First-principles data

Calculations on a Ti3Cu4/Ga2AsSb(001) Schottky contact with r²SCAN with HSE06 band edges (remark: this method failed its lab check) yield an electron barrier of -0.02 eV and a hole barrier of 0.44 eV. Calculations on orthorhombic LaRh(010)/orthorhombic InS(100) with r²SCAN+rVV10 with HSE06 band edges (remark: this method failed a lab check: a barrier's change between two metals on one substrate) yield an electron barrier of 0.04 eV and a hole barrier of 1.85 eV. Experiment gives Au on HfO2 a Schottky barrier for electrons of 3.7 eV (ALD film on (100) Si, internal photoemission). With r²SCAN+rVV10 with HSE06 band edges, we obtain for Au(001) on HfO2(100) (polar orthorhombic hafnia structure) an electron barrier of 2.49 eV. With r²SCAN+rVV10 with HSE06 band edges, we obtain for monolayer PdS2 on NbSe2 (remark: this method failed a lab check: a barrier's change between two contacts, against spectra) an electron barrier of 1.49 eV and a hole barrier of 0.747 eV. Calculations on a MgCu2/4H-SiC(0001) Schottky contact with r²SCAN with HSE06 band edges (remark: this method failed its lab check) yield an electron barrier of 1.68 eV and a hole barrier of 1.46 eV. Calculations on 1L-MoSe2 on a Re(10-10) electrode with r²SCAN+rVV10 with HSE06 band edges (remark: this method failed a lab check: a barrier's change between two contacts, against spectra) yield an electron barrier of 0.727 eV and a hole barrier of 1.08 eV. With r²SCAN+rVV10 with HSE06 band edges, we obtain for Au(111) on TiO2-ended BaTiO3(001) (cubic perovskite structure) an electron barrier of 0.80 eV. With r²SCAN+rVV10 with HSE06 band edges, we obtain for hexagonal Ta4AlC3(0001)/rhombohedral Y6WO12(11-20) (remark: this method failed a lab check: a barrier's change between two metals on one substrate) an electron barrier of 1.23 eV and a hole barrier of 3.19 eV. With r²SCAN+rVV10 with HSE06 band edges, we obtain for R-3m PtCoO2(0001) on P-3m1 Er2O2Se(0001) (remark: this method failed a lab check: a barrier's change between two metals on one substrate; 4f levels left out) an electron barrier of 2.24 eV and a hole barrier of 0.73 eV. Calculations on a SrGe/Ge(110) Schottky contact with r²SCAN with HSE06 band edges yield an electron barrier of 0.55 eV and a hole barrier of 0.10 eV. With r²SCAN with HSE06 band edges, we obtain for a V/AlSb(110) Schottky contact (remark: this method failed a lab check: a barrier's change between two contacts on one III–V crystal; this method failed a lab check: a barrier's change between two nitrides or other such compounds on Si or Ge) an electron barrier of 0.681 eV and a hole barrier of 0.890 eV. With r²SCAN with hybrid band edges, we obtain for amorphous Ta0.6Sc0.4O2.1 on GaN (remark: a learned potential made the glass; this method failed a lab check: barrier for electrons) an electron barrier of 1.726 eV. With r²SCAN+rVV10 with HSE06 band edges, we obtain for hexagonal WN(10-10)/zircon-type TaBO4(110) (remark: this method failed a lab check: a barrier's change between two metals on one substrate) an electron barrier of 1.09 eV and a hole barrier of 4.20 eV. Calculations on hexagonal HfB2(10-11)/rock-salt MgO(100) with r²SCAN+rVV10 with HSE06 band edges (remark: this method failed a lab check: a barrier's change between two metals on one substrate) yield an electron barrier of 2.94 eV and a hole barrier of 3.75 eV. Calculations on VPt3 on GaAs(001) with r²SCAN with HSE06 band edges (remark: this method failed its lab check) yield an electron barrier of 0.68 eV and a hole barrier of 0.55 eV. With r²SCAN+rVV10 with HSE06 band edges, we obtain for Ag(001) on a Sc2Si2O7(110) (thortveitite structure) substrate an electron barrier of 1.73 eV.